{"compound": "Co2ZrGe2", "space_group": "I4/mmm, #139", "method": "HSE06", "calculated bandgap [eV]": 0.00}
{"compound": "BaLu2F8", "space_group": "C2/m, #12", "method": "r²SCAN", "zz component of the Ba electric-field-gradient tensor in its principal axis system [×10²¹ V/m²]": 3.06, "η of the EFG at Ba": 0.42, "magnitude of the Ba quadrupole coupling constant [MHz]": 17.5, "highest Ba NQR frequency [MHz]": 8.99, "zz component of the Lu electric-field-gradient tensor in its principal axis system [×10²¹ V/m²]": 8.34, "η of the EFG at Lu": 0.00}
{"compound": "hexagonal Li3P", "space_group": "P6_3/mmc, #194", "system": "Li self-interstitial", "method": "r2SCAN with HSE06 band edges", "transition level ε(+1/0) measured from the VBM [eV]": 1.27, "transition level ε(+1/0) measured down from the CBM [eV]": 0.04}
{"compound": "Na2HfSi2O7", "space_group": "P-1, #2", "system": "excess electron self-trapped as a small polaron", "method": "r²SCAN", "self-trapping energy [eV]": 0.18, "level depth from the CBM (E_CBM − E) [eV]": 2.58, "strain energy of the distorted lattice [eV]": 2.40}
{"compound": "ZnRhF7", "space_group": "Imma, #74", "method": "r²SCAN", "stiffness matrix element C44 [GPa]": 15.4, "stiffness matrix element C55 [GPa]": 15.3, "stiffness matrix element C66 [GPa]": 24.7}
{"compound": "scheelite LuNbO4", "space_group": "I4_1/a, #88", "method": "r²SCAN", "remark": "doubtful", "effective mass of electrons [m0]": 2.32}
{"compound": "K2ZnBr4", "space_group": "P21/m", "method": "r2SCAN+rVV10", "hole mass along the b-axis [m0]": 0.45, "hole effective mass at 5° from the a axis [m0]": 7.1, "hole effective mass at 5° from the normal to the ab plane [m0]": 32}
{"compound": "ErMn2Ge2", "space_group": "I4/mmm, #139", "method": "r²SCAN", "per-atom electron population of the occupied Ge(4p) states": 3.3, "E_F-referenced center of mass of the occupied Ge 4p partial DOS [eV]": -3.47}
{"compound": "Cs3AuBr2", "space_group": "I4/mmm, #139", "method": "r²SCAN", "formation energy [eV atom⁻¹]": -1.51}
{"compound": "Pr2O2Te", "space_group": "I4/mmm, #139", "system": "vacancy on the O sublattice", "method": "r2SCAN with HSE06 band edges", "remark": "further charges may be stable", "zero-phonon line for electron capture in charge state +2 [eV]": 1.63, "mean phonon energy ħω for electron capture at q = +2 [meV]": 31}
{"compound": "Y3Pd13B2", "space_group": "P6/mmm, #191", "method": "r²SCAN", "partial DOS of Y 4d states at E_F per eV and Y atom": 0.32, "partial DOS of Pd 4d states at E_F per eV and Pd atom": 0.22, "partial DOS of B 2p states at E_F per eV and B atom": 0.27}
{"compound": "Mn2Rh3Zn", "space_group": "Cmmm, #65", "method": "r²SCAN", "free-carrier plasma frequency [eV]": 2.34, "Fermi velocity v_F (rms) [×10⁵ m/s]": 2.15, "product of resistivity and mean free path [×10⁻¹⁶ Ω m²]": 22.0, "minimum plasma frequency [eV]": 1.98, "largest intraband plasma frequency [eV]": 2.76, "ρλ along the most favorable axis [×10⁻¹⁶ Ω m²]": 16.3}